Computed values

Al8 Eu1 Fe2 (space group Pbam) | r²SCAN | net magnetization 0.00 Bohr magnetons per atom
C16H14N2O4S (space group P-1) | r2SCAN+rVV10 | formation energy from the elements -0.22 eV atom⁻¹
Ge3N4 (space group P31c), +2.4% biaxial strain in the (11-20) plane | PBEsol | E_strained − E_unstrained 14.49 meV per atom | mean in-plane stress (negative in compression) 7.642 GPa
Li3ReH6 (space group Cmc21) | r²SCAN | energy above hull (E_hull) 27 meV per atom | cohesive energy per atom 2.96 eV atom⁻¹ | density 4.55 g cm⁻³ | formation enthalpy with spin-orbit coupling -0.317 eV atom⁻¹
Al1 Ga1 Ir2 (space group P4/mmm) | r²SCAN | stiffness coefficient c11 337 GPa | stiffness coefficient c12 210 GPa | stiffness coefficient c13 205 GPa | stiffness coefficient c33 337 GPa | stiffness coefficient c44 109 GPa | stiffness coefficient c66 113 GPa
Ti2AlB6 (space group P6/mmm) | r²SCAN | optical reflectivity R at 450 nm 52 % | optical reflectivity R at 550 nm 52 % | optical reflectivity R at 633 nm 53 % | optical reflectivity R at 650 nm 53 %
Th4CmO10 (space group I4/mmm) | r²SCAN | mean atoms-in-molecules (AIM) basin volume for Th 17.0 Å3 | ⟨V_Bader⟩(Cm) 15.4 Å3 | mean atoms-in-molecules (AIM) basin volume for O 13.2 Å3
N6 Na3 Pa2 Ta1 (space group C2/m) | r²SCAN | theoretical min. direct gap (incl. SOC) 1.82 eV